Calculated properties

Q: What does r2SCAN give for intermetallic TiMo<sub>3</sub> (P4/mmm, #123)?
A: The lowest optical phonon frequency at Γ (imaginary shown as negative) is 188.4 cm^-1, the phonon resistivity ρ<sub>ph</sub> perpendicular to c at room temperature is 7.923 uOhm cm, the phonon resistivity ρ<sub>ph</sub> parallel to c at room temperature is 7.707 uOhm cm, the electron-phonon coupling parameter is 0.406 and the mean free path l<sub>e</sub> of conduction electrons at room temperature is 9.168 nm.